{"compound": "strontium germanate", "space_group": "P-1, No. 2", "system": "V_Ge center, Wyckoff 2i, at 0.25 0.79 0.71 in direct coordinates", "method": "r2SCAN with HSE06 band edges", "unpaired-electron count n_unp at a net charge of -4": 0.00}
{"compound": "V2SiO4", "space_group": "Pnma", "method": "r2SCAN+U", "elastic tensor component C44 [GPa]": 94.6, "elastic tensor component C55 [GPa]": 83.0, "elastic tensor component C66 [GPa]": 61.9}
{"compound": "Magnéli phase Ti6O11", "method": "r2SCAN+U", "elastic tensor component C11 [GPa]": 311, "elastic tensor component C12 [GPa]": 135, "elastic tensor component C13 [GPa]": 150, "elastic tensor component C22 [GPa]": 345, "elastic tensor component C23 [GPa]": 122, "elastic tensor component C33 [GPa]": 333}
{"compound": "CaSn2Se3", "space_group": "Immm", "system": "holes", "method": "r2SCAN + SOC", "remark": "The undoped crystal's own electrons and holes change the coefficient by 10 μV/K or more up to 10¹⁹ per cm³ at 900 K, and the second set's often at heavier doping and lower temperature too. Those values hang on the gap, and on giving electrons and holes the same relaxation time. r2SCAN usually makes a gap too narrow. HSE06 gives these bands a gap of 0.72 eV", "peak thermoelectric power factor per relaxation time at 300 K for a thermopower magnitude of 100 μV/K or more [×10¹⁰ W/(m K² s)]": 3.9, "peak thermoelectric power factor per relaxation time at 600 K for a thermopower magnitude of 100 μV/K or more [×10¹⁰ W/(m K² s)]": 37}